First-principles data

## MgHgS2 (magnesium mercury sulfide) (Pmmn)
DFT-PBEsol results
lowest zone-center optical phonon frequency (negative if imaginary): 20.65 cm⁻¹

## AgCl2 (silver chloride) (C2/m)
r²SCAN+rVV10 results
shear modulus G: 9 GPa
elastic modulus: 23 GPa

## amorphous Si0.736B0.207C0.057:H (13 at.% H, ρ = 2.414 g/cm³)
r²SCAN+rVV10 results
remark: a learned potential made the glass
pressure: 3.1 GPa

## Sr2Pd3InSb4 (strontium palladium indium antimonide) (P-4m2)
r²SCAN+rVV10 results
ρλ product along the least favorable axis: 52.6 ×10⁻¹⁶ Ω m²

## BaSr2I6 (barium strontium iodide) (C2/m)
r²SCAN+rVV10 results
barium electric field gradient (Vzz): 4.27 ×10²¹ V/m²
(Vxx − Vyy)/Vzz at the Ba site: 0.53
magnitude of the Ba quadrupole coupling constant: 24.4 MHz
highest NQR transition frequency for Ba: 12.7 MHz
strontium electric field gradient (Vzz): 1.67 ×10²¹ V/m²
(Vxx − Vyy)/Vzz at the Sr site: 0.06

## W5Mo4Cr (P4/mmm)
DFT-r2SCAN results
average Bader volume per W atom: 16.6 Å3
average Bader volume per Mo atom: 14.9 Å3
average Bader volume per Cr atom: 11.3 Å3

## intermetallic Y4Mg3Ni (P4/mmm)
DFT-r2SCAN results
Y–Ni nearest-neighbor distance: 2.98 Å
Y–Mg nearest-neighbor distance: 3.28 Å

## Ca5Al2Sb6 (Pbam), Sn on Sb's site, site 4h at 0.02 0.4 0.5, in the growth that favours it most
r²SCAN+rVV10 with HSE06 band edges results
ΔEf(q = +1) with the Fermi energy at the VBM: 0.42 eV
ΔEf(q = 0) with the Fermi energy at the VBM: 0.38 eV
ΔEf(q = -1) with the Fermi energy at the VBM: 0.67 eV

## InGaP2 (indium gallium phosphide) (P-4m2), Te_P defect (next to 4 In), 1/12 substitution
WC results
remark: doubtful: it includes the strain energy of another functional's geometry
substitutional energy: 1.1 eV

## CCsO (I4/mmm)
DFT-r2SCAN results
ΔHf: -0.9 eV/atom

## La2AgMnSe5 (lanthanum silver manganese selenide) (Cmcm)
DFT-r2SCAN results
m(Ag): -0.04 Bohr magnetons
m(Mn): 4.06 Bohr magnetons

## Zr3CoZn (C2/m)
DFT-r2SCAN results
magnetization M: 0.0 μB per atom

## CsKReS4 (cesium potassium rhenium sulfide) (P2_1/m)
DFT-HSE06 results
calculated lowest direct bandgap: 0.63 eV

## Ge2Mg3Te6 (P-31c), temperature: 300
Boltzmann equation in r²SCAN results
average κL at room temperature (BTE, r2SCAN): 1.31 W/(m K)
lowest directional κL at room temperature (r2SCAN, phonon BTE): 0.86 W/(m K)
highest-to-lowest directional ratio of lattice thermal conductivity κl at room temperature obtained by solving the BTE with r2SCAN force constants: 1.79
mean relative phonon linewidth at room temperature (r2SCAN): 3.5 %
relative coherence contribution to the lattice thermal conductivity at room temperature (r2SCAN): 13 %

## GeSnO4 (Pmmm)
DFT-r2SCAN results
density: 6.566 g/cm3
mean NN distance: 1.945 Å
a-axis length: 3.043 Å
b: 6.492 Å
c-axis length: 6.537 Å
average Sn-site bond length (6 nearest neighbors): 2.018 Å

## Cs2LaUSe4 (cesium lanthanum uranium selenide) (P2/m)
DFT-HSE06 results
calculated energy band gap: 0.9 eV